DFT results

At the GGA-PBEsol level, Al4BAs3Sb2 (space group R3m) shows a conventional cell volume (hexagonal axes, Z = 3) of 703.9 Å³.